Computed values

platinum(IV) fluoride (Fdd2) by HSE06 => computed band gap 3.44 eV
TlSb$_{2}$O$_{6}$ (P-31m) by r2SCAN+rVV10 => a-axis plasma energy ħω_p 2.41 eV, plasma frequency along the b axis 2.41 eV, plasma frequency for light polarized along c 2.93 eV, largest principal plasma frequency 2.93 eV
Ca3ZnO4 (P4/mmm) by r2SCAN => formation enthalpy -2.74 eV per atom
Sc2Ag (I4/mmm) by r2SCAN => average QTAIM atomic volume of Sc 16.1 Å3, average QTAIM atomic volume of Ag 30.5 Å3
C$_{6}$H$_{8}$Mn$_{3}$O$_{10}$P$_{2}$ (P2$_{1}$/c) by r2SCAN+rVV10 => m*$_{h}$,b 2.6 mₑ, effective hole mass along a direction tilted 2° from the c axis 2.9 mₑ, m$_{h}$* (2° from a*) 19 mₑ
PdAsSe (Pca21) by r2SCAN => shortest As–Se distance 2.43 Å, shortest Pd–As distance 2.51 Å
Na2GeS3 (P21/c) by r2SCAN => net spin moment 0.00 μB/atom
sulfuryl difluoride (P4$_{1}$2$_{1}$2) by r2SCAN+rVV10 => mean atomic volume 14.2 Å3/atom
BaSrGeSe$_{4}$ (P2$_{1}$/m) by r2SCAN + SOC => VB spin splitting 0.00 meV, α (VB spin splitting) 0.00 eV Å, conduction-band spin splitting Δ$_{c}$ 0.00 meV, linear spin-splitting coefficient of the conduction band 0.00 eV Å
Ba-Pt-Ga-Al compound BaPtGaAl$_{2}$ (I4mm) by r2SCAN => N(E$_{F}$) 0.40 per eV per atom
MgCd$_{3}$SeTe$_{2}$S (Pm) by r2SCAN => m$_{e}$* 0.13 mₑ
monoclinic hafnium(IV) oxide, Si–S complex (SiHf–SO) by PBE0 (remark: the host may rearrange around S_O–Si_Hf(+8); S_O–Si_Hf(+8) may not be converged; S_O–Si_Hf(+4) has rearranged away from the named sites; a level of S_O–Si_Hf may be missing) => (8+/4+) level relative to the valence band maximum 1.05 eV